Calculated properties

compound & space group & theory & result \\
\hline
NpHgGeI6 & P312 & r2SCAN+rVV10 & unit-cell volume 392.0 Å³; number of formula units Z 1; volume per atom 43.56 Å³ \\
La2NaCsO4 & P-1 & r2SCAN+rVV10 & unit-cell volume 305.1 Å³; number of formula units Z 2 \\
CaCu3Ti4O12 & Im-3 & PBEsol & unit-cell volume (40 atoms) 400.4 Å³; volume per atom 10.01 Å³ \\
PbSb2O6 & P-31m & PBE & unit-cell volume (9 atoms) 137.3 Å³ \\
La3Ge & Cmcm & r²SCAN & unit-cell volume (16 atoms) 524.5 Å³ \\
Al2In8AsPSb8 & C222 & r²SCAN & unit-cell volume 1292 Å³; number of atoms in the cell 40 \\
MoCoF6 & R-3 & r2SCAN+U+rVV10 & unit-cell volume (hexagonal axes) 304.3 Å³; number of atoms in the cell 24 \\
TiBaAsPO8 & P3 & LDA & unit-cell volume 159.4 Å³; number of atoms in the cell 12 \\